Calculations on scandium germanide (ScGe) [Cmcm] with r²SCAN yield a mean atoms-in-molecules (AIM) basin volume for Sc of 12.3 Å³ and a mean atoms-in-molecules (AIM) basin volume for Ge of 26.1 Å³.

Calculations on NbVMoAl [Ama2] with PET-OMAD-S (machine-learned potential) yield a volume of 15 Å³/atom.

With r2SCAN+rVV10 with HSE06 band edges, we obtain for H vacancy in C12H12CdCl2N2O2 [P-1] (site 2i at 0.08 0.91 0.7, in equilibrium with the phases into which the crystal would decompose) a formation energy for EF in the middle of the band gap of 2.09 eV.

Calculations on Nd7Pt3 intermetallic [P63mc] with r²SCAN yield an unscreened Drude ħω_p of 1.77 eV, a lowest of the three principal unscreened plasma energies of 1.69 eV, a lowest plasmon excitation energy of 11.68 eV, a −ε1/ε2 at 633 nm of 0.35, a solar energy absorption of an opaque layer of 38 % and a T_vis of a 10 nm film of 26 %.

With PET-MAD-S 1.6 (machine-learned potential), we obtain for zirconium bismuth antimonide (Zr2BiSb) [R3m] a softest optical mode frequency at q = 0 (negative if unstable) of 107.9 1/cm.

Calculations on lanthanum nickel silicide (LaNi2Si) [R-3m] with r²SCAN yield a net spin moment of 0.0 μB per atom.

With PBEsol, we obtain for Mg2PtAg intermetallic [Cmmm] (remark: doubtful: it relaxed to a cell whose proportions differ from the given one's by over 8%) a mean density of states in a window of roughly ±0.2 eV centred on EF of 0.303 states/eV per atom, an average band velocity magnitude at EF of 9.289 10⁵ m/s, a polycrystalline shear modulus in the Voigt-Reuss-Hill approximation of 30.38 GPa, a VRH-averaged elastic modulus E of 82.89 GPa, a direction-averaged ωp of 6.995 eV and an in-plane Drude plasma frequency of 7.706 eV.

Calculations on the (10-10) facet of Sc4AgCu2Ga intermetallic [R-3m] (5.4 Å slab) with r2SCAN+D3(BJ) yield a workfunction of 3.5 eV.

Calculations on Pmmn Ag3Sn(001) on Fm-3m RbCl(100) with r2SCAN+rVV10 (remark: this method failed a lab check: work of separation) yield an interface separation energy of 0.36 J/m^2.

Calculations on Ba2NdCu2NbO8 [P4/mmm] with r²SCAN (remark: has imaginary modes) yield a most imaginary phonon frequency of -116 1/cm, an ω_max of 909 1/cm and a highest zone-center longitudinal optical phonon frequency of 673 1/cm.

Calculations on CaGeSe2 [Pmn21] with r2SCAN+rVV10 yield an average on-site harmonic force constant for calcium of 84 N/m, an average on-site harmonic force constant for germanium of 57 N/m and an average on-site harmonic force constant for selenium of 78 N/m.

With HSE06, we obtain for magnesium hafnium oxide (MgHf3O4) [Pm-3m] (at the lattice parameters of MgHf3N4) a softest optical mode frequency at q = 0 (negative if unstable) of -420.4 1/cm.

With HSE06 + SOC, we obtain for electron transport in Cu2HgSnTe3Se [Cm] a Seebeck coefficient α for a doping density of 1e+18/cm³ at 300 K of -266 μV K⁻¹, a Seebeck coefficient α for a doping density of 1e+19/cm³ at 300 K of -114 μV K⁻¹ and a Seebeck coefficient α for a doping density of 1e+20/cm³ at 300 K of -39 μV K⁻¹.

Calculations on N_O in Tl2(IO3)3 [P-1] (2i Wyckoff site with reduced coordinates (0.47, 0.62, 0.81)) with HSE06 (remark: further charges may be stable) yield a charge-state transition level (+3/+2) referenced to the VBM of 0.48 eV, a charge-state transition level (+3/+2) under the CBM of 2.48 eV, a charge-state transition level (+2/0) referenced to the VBM of 1.76 eV, a charge-state transition level (+2/0) under the CBM of 1.20 eV, a charge-state transition level (0/-1) referenced to the VBM of 1.85 eV and a charge-state transition level (0/-1) under the CBM of 1.11 eV.

Calculations on Mg_In in Cu2In2Se3S [C2] (at the chemical potential limit most favorable to the defect) with r2SCAN with HSE06 band edges yield an E_form at the VBM (q = 0) of 0.93 eV and an E_form at the VBM (q = -1) of 0.96 eV.

With r2SCAN+rVV10 with HSE06 band edges, we obtain for OsSi (110) (P213) deposited on SrGa4O7 (001) (C2/c) a ΔEv (film relative to the substrate) of 2.74 eV and a ΔEc (film relative to the substrate) of -0.842 eV.

Calculations on Y5Rh4Ga intermetallic [P4/mmm] with r²SCAN (remark: metallic, and in good metals electrons carry most of the heat) yield a B/G of 2.92, a longitudinal sound velocity of 4.48 km/s, a transverse sound velocity of 2.17 km/s, an average elastic wave velocity vm of 2.44 km/s, a T_Debye of 265 K and a κph,min of 0.66 W/m-K.

With r2SCAN with HSE06 band edges, we obtain for B_i in dysprosium oxide (Dy2O3) [Ia-3] (remark: further charges may be stable) an unpaired electron count at charge +3 of 0.00, an unpaired electron count at charge +1 of 0.00, an unpaired electron count at charge 0 of 1 and an unpaired electron count at charge -1 of 0.00.

Calculations on a neutral Si vacancy in Ca3Ir4Si4 [I-43m] (Si-rich) with r²SCAN yield an E_f of 3.6 eV.

With r2SCAN shifted to the HSE06 gap, we obtain for Na2MgSi5O12 pyroxene a n(0) of 1.62, an electronic dielectric constant of 2.63, a n(589 nm) of 1.63, an optical birefringence (λ → ∞) of 0.010, a Δn at 589 nm of 0.010 and an Abbe coefficient of 85.

Calculations on barium platinum tin germanide (BaPtSnGe2) [Fmm2] with PET-OMAD-S (machine-learned potential) yield a volume of 23 Å³/atom.

With r2SCAN+rVV10, we obtain for LiCdSI [R3m] an E_hull of 45 meV atom⁻¹, a cohesive energy of 2.90 eV atom⁻¹, a density of 4.19 g/cm³ and a formation energy per atom including spin-orbit coupling of -1.023 eV atom⁻¹.

Calculations on PtCoO2 [R-3m] (+1.5% shear strain between [1-100] and [11-20]) with PBEsol yield a mean density of states in a window of roughly ±0.2 eV centred on EF of 0.177 states/eV per atom, an average band velocity magnitude at EF of 6.194 10⁵ m/s, a direction-averaged ωp of 4.614 eV, an orientationally averaged ρλ figure of merit of 20.81 10⁻¹⁶ Ω m², a strain energy of 0.715 meV atom⁻¹ and a shear component of the stress tensor of 1.558 GPa.

With r²SCAN, we obtain for PtAsP [P213] an average partial charge on platinum by Bader partitioning of -0.26 e, an average partial charge on arsenic by Bader partitioning of 0.23 e and an average partial charge on phosphorus by Bader partitioning of 0.03 e.

Calculations on calcium zirconium antimonide (CaZrSb) [P4/nmm] with r2SCAN+rVV10 yield a bulk modulus of 66 GPa.

With HSE06, we obtain for Nb6C2ON3 [Cm] ((001) biaxial strain, ε = +2.4%) a calculated band-gap energy of 0.0 eV.

With r2SCAN+rVV10, we obtain for C8H6N2O2S4 [P-1] (at 1.5 GPa) a direction-averaged hole mass mh (harmonic mean) of 0.674 m₀.

With r2SCAN with HSE06 band edges, we obtain for Ru deposited on Si (110) a Schottky barrier Φn of 0.52 eV and a Schottky barrier Φp of 0.60 eV. In the lab, Ru on Si shows a Schottky barrier for electrons of 0.76 eV (300 K, n-type, highest reported value).

With r2SCAN+U, we obtain for BaCrF4 [C2/m] an elastic constant C44 of 25.0 GPa, an elastic constant C55 of 29.2 GPa, an elastic constant C66 of 16.6 GPa, an elastic constant C15 of 18.4 GPa, an elastic constant C25 of -4.1 GPa and an elastic constant C35 of 21.5 GPa.

With r²SCAN, we obtain for Sc4MnZn intermetallic [P-1] a Sc 3d orbital occupancy per atom of 2.0, a mean energy of the filled scandium 3d states measured from the Fermi level of -1.13 eV, a Mn 3d orbital occupancy per atom of 5.6, a mean energy of the filled manganese 3d states measured from the Fermi level of -2.88 eV, a Zn 3d orbital occupancy per atom of 9.9 and a mean energy of the filled zinc 3d states measured from the Fermi level of -7.17 eV.

Calculations on Ta5Nb4Rh intermetallic [P4/mmm] with r²SCAN yield an interband part of Im ε(ω) at a photon energy of 0.5 eV of 109, an interband part of Im ε(ω) at a photon energy of 0.75 eV of 57, an interband part of Im ε(ω) at a photon energy of 1 eV of 42, an interband part of Im ε(ω) at a photon energy of 1.25 eV of 39, an interband part of Im ε(ω) at a photon energy of 1.5 eV of 26 and an interband part of Im ε(ω) at a photon energy of 2 eV of 17.

With r2SCAN+rVV10, we obtain for C10H11NO4 [P-1] an elastic constant C11 of 27.4 GPa, an elastic constant C12 of 11.1 GPa, an elastic constant C13 of 18.2 GPa, an elastic constant C22 of 17.0 GPa, an elastic constant C23 of 10.9 GPa and an elastic constant C33 of 51.5 GPa.